Simulation summary

With r²SCAN, we obtain for Pd4YLa2Ge3 (P-4m2, No. 115) a cell volume V (Z = 1) of 208.9 Å³.
Calculations on MgLi2GeBr6 (R3, No. 146) with r²SCAN+rVV10 yield a cell volume V (hexagonal axes) of 743.1 Å³ and a number of atoms in the cell of 30.
Calculations on CdBaSb2 (I4/mmm, No. 139) with r²SCAN yield a cell volume V of 519.7 Å³ and a number of atoms in the cell of 16.
Calculations on TaScCa2O6 (P4/mmm, No. 123) with HSE06 yield a cell volume V (10 atoms) of 128.4 Å³.
With PBEsol, we obtain for AlGa2ScSb4 (C2/m, No. 12) a cell volume V (16 atoms) of 379.7 Å³.
Calculations on PdBaS2 (Cmcm, No. 63) with AM05 yield a cell volume V of 404.3 Å³ and a number of atoms in the cell of 16.
Calculations on TaNbP2 (Pm) with PET-OMAD-S (machine-learned potential) yield a cell volume V of 210.1 Å³ and a number of formula units Z of 3.
Calculations on GaIn3P4 (P-43m, No. 215) with PBEsol yield a cell volume V of 191.8 Å³, a number of formula units Z of 1 and a volume per atom of 23.97 Å³.